Within r²SCAN+rVV10 with HSE06 band edges, TiAlN₂(110) [rock salt (100)] on a KDyS₂(10-14) substrate (remark: this method failed a lab check: a barrier's change between two metals on one substrate; 4f levels left out) is found to have an electron Schottky barrier of 0.20 eV and a hole Schottky barrier of 2.96 eV. 1L MoS₂ with a Dy₂Zr₂O₇ overlayer was studied in r²SCAN with hybrid band edges (remark: a learned potential made the glass; this method failed its lab check; 4f levels left out), where its conduction-edge offset (insulator relative to the semiconductor) equals 2.941 eV and its valence-edge offset (hole barrier) equals 0.747 eV. Si with a Ta₀.₈Si₀.₂O₂.₄ overlayer was studied in r²SCAN with hybrid band edges (remark: a learned potential made the glass; this method failed its lab check), where its conduction-edge offset (insulator relative to the semiconductor) equals 0.762 eV and its valence-edge offset (hole barrier) equals 4.175 eV. Se in place of N at the interface of Pd(001) on GaN(0001) (1.42×10¹⁴ per cm²) was studied in r2SCAN (remark: the cell has a built-in field; a lone dopant may differ; an idealized interface; this method failed its lab check on Si and Ge), where its electron SBH equals 1.16 eV and its Schottky barrier height for holes equals 1.19 eV. Ti₅Te₄(100) on a RuTe₂(110) substrate was studied in r²SCAN+rVV10 with HSE06 band edges (remark: this method failed a lab check: a barrier's change between two metals on one substrate), where its electron Schottky barrier equals -0.264 eV and its hole Schottky barrier equals 0.965 eV. Within r²SCAN with HSE06 band edges, VB2 on ZnS(110) (remark: this method failed its lab check) is found to have an electron Schottky barrier of 1.52 eV and a hole Schottky barrier of 1.84 eV. Within r²SCAN with HSE06 band edges, ZrGa2 on O-terminated diamond(001) (remark: this method failed its lab check) is found to have an electron Schottky barrier of 3.05 eV and a hole Schottky barrier of 2.25 eV. Within r²SCAN with HSE06 band edges, the CoSi–CdZnTe₂(110) interface (remark: this method failed a lab check: a barrier's change between two contacts on one III–V crystal; this method failed a lab check: a barrier's change between two nitrides or other such compounds on Si or Ge) is found to have an electron Schottky barrier of 0.469 eV and a hole Schottky barrier of 1.01 eV. Ti₅Si₄(001) on a KBr(100) substrate was studied in r²SCAN+rVV10 with HSE06 band edges (remark: this method failed a lab check: a barrier's change between two metals on one substrate), where its electron Schottky barrier equals 0.992 eV and its hole Schottky barrier equals 4.52 eV. the LaSn₃–diamond(110) interface was studied in r²SCAN with HSE06 band edges (remark: this method failed its lab check), where its electron Schottky barrier equals 3.95 eV and its hole Schottky barrier equals 1.35 eV. Within r²SCAN+rVV10 with HSE06 band edges, FeCo(110) on a SrHCl(001) substrate (remark: this method failed a lab check: a barrier's change between two metals on one substrate) is found to have an electron Schottky barrier of 2.09 eV and a hole Schottky barrier of 2.95 eV. Within r²SCAN+rVV10 with HSE06 band edges, Fd-3m LiZn(110) on Fd-3m La2Zr2O7(110) (remark: this method failed a lab check: a barrier's change between two metals on one substrate) is found to have an electron Schottky barrier of 1.55 eV and a hole Schottky barrier of 4.00 eV. HfIr₃(110) on a Cu₂GeSe₃(010) substrate was studied in r²SCAN+rVV10 with HSE06 band edges (remark: this method failed a lab check: a barrier's change between two metals on one substrate), where its electron Schottky barrier equals -0.03 eV and its hole Schottky barrier equals 0.51 eV. Within r²SCAN+rVV10 with HSE06 band edges, Au(111) on a Ba₂TiSi₂O₈(100) substrate (remark: this method failed a lab check: a barrier's change between two metals on one substrate) is found to have an electron Schottky barrier of 2.02 eV and a hole Schottky barrier of 3.84 eV. Within r²SCAN with HSE06 band edges, the ZrAs–Si(111) interface (remark: this method failed its lab check) is found to have an electron Schottky barrier of -0.01 eV and a hole Schottky barrier of 1.13 eV. RhSi(111) on a HfSiO₄(100) substrate was studied in r²SCAN+rVV10 with HSE06 band edges (remark: this method failed a lab check: a barrier's change between two metals on one substrate), where its electron Schottky barrier equals 2.71 eV and its hole Schottky barrier equals 4.58 eV. Re(0001) on Mg-ended KMgF3(001) (cubic perovskite structure) was studied in r²SCAN+rVV10 with HSE06 band edges, where its electron Schottky barrier equals 4.45 eV. Ir₃Si₄(100) on a Te(10-10) substrate was studied in r²SCAN+rVV10 with HSE06 band edges (remark: this method failed a lab check: a barrier's change between two metals on one substrate), where its electron Schottky barrier equals 0.26 eV and its hole Schottky barrier equals 0.15 eV. the Ti₃Sb–CdZnTe₂(110) interface was studied in r²SCAN with HSE06 band edges (remark: this method failed its lab check), where its electron Schottky barrier equals 0.65 eV and its hole Schottky barrier equals 0.83 eV. R-3m PtCoO2(0001) on Pnma Sb2S3(101) was studied in r²SCAN+rVV10 with HSE06 band edges (remark: this method failed a lab check: a barrier's change between two metals on one substrate), where its electron Schottky barrier equals 1.18 eV and its hole Schottky barrier equals 0.61 eV. Within r²SCAN with hybrid band edges, Ge₇Sn with a TiO₁.₇₁N₀.₁₉ overlayer (remark: a learned potential made the glass; this method failed its lab check) is found to have a conduction-edge offset (insulator relative to the semiconductor) of 1.299 eV and a valence-edge offset (hole barrier) of 2.593 eV. HfB₂(0001) on a SrMg₂Bi₂(0001) substrate was studied in r²SCAN+rVV10 with HSE06 band edges (remark: this method failed a lab check: a barrier's change between two metals on one substrate), where its electron Schottky barrier equals -0.21 eV. Pmmn Ag3Sn(001) on P42/mnm MgTa2O6(100) was studied in r²SCAN+rVV10 with HSE06 band edges (remark: this method failed a lab check: a barrier's change between two metals on one substrate), where its electron Schottky barrier equals 0.261 eV and its hole Schottky barrier equals 4.18 eV. Within r²SCAN with HSE06 band edges, Yb on InAlP2(001) (remark: this method failed a lab check: a barrier's change between two contacts on one III–V crystal; this method failed a lab check: a barrier's change between two nitrides or other such compounds on Si or Ge) is found to have an electron Schottky barrier of 0.61 eV and a hole Schottky barrier of 1.62 eV. the TiPdGe–6H-SiC(0001) interface was studied in r²SCAN with HSE06 band edges (remark: this method failed its lab check), where its electron Schottky barrier equals 0.85 eV and its hole Schottky barrier equals 2.06 eV. Pt on Ga2AsSb(110) was studied in r²SCAN with HSE06 band edges (remark: this method failed a lab check: a barrier's change between two contacts on one III–V crystal; this method failed a lab check: a barrier's change between two nitrides or other such compounds on Si or Ge), where its electron Schottky barrier equals 0.165 eV and its hole Schottky barrier equals 0.247 eV. the Yb–InGaP₂(110) interface was studied in r²SCAN with HSE06 band edges (remark: this method failed a lab check: a barrier's change between two contacts on one III–V crystal; this method failed a lab check: a barrier's change between two nitrides or other such compounds on Si or Ge), where its electron Schottky barrier equals 0.604 eV and its hole Schottky barrier equals 1.13 eV. Within r²SCAN+rVV10 with HSE06 band edges, Fm-3m Cu(100) on I4/mmm Na2HgO2(001) (remark: this method failed a lab check: a barrier's change between two metals on one substrate) is found to have an electron Schottky barrier of 1.13 eV and a hole Schottky barrier of 1.66 eV. Within r²SCAN+rVV10 with HSE06 band edges, P63/mmc Ti2AlN(0001) on Cmce LaOS(111) (remark: this method failed a lab check: a barrier's change between two metals on one substrate) is found to have an electron Schottky barrier of 2.42 eV and a hole Schottky barrier of 0.10 eV. P4/mbm Mo3B2(100) on P63/mmc BN(0001) was studied in r²SCAN+rVV10 with HSE06 band edges (remark: this method failed a lab check: a barrier's change between two metals on one substrate), where its electron Schottky barrier equals 2.09 eV and its hole Schottky barrier equals 3.43 eV. Within r²SCAN+rVV10 with HSE06 band edges, Au(100) on a LaYO₃(100) substrate (remark: this method failed a lab check: a barrier's change between two metals on one substrate) is found to have an electron Schottky barrier of 3.62 eV and a hole Schottky barrier of 2.73 eV. Within r²SCAN+rVV10 with HSE06 band edges, Ag₂F(10-10) on a tetragonal BaTiO₃(100) substrate (remark: this method failed a lab check: a barrier's change between two metals on one substrate) is found to have an electron Schottky barrier of 0.59 eV and a hole Schottky barrier of 2.69 eV.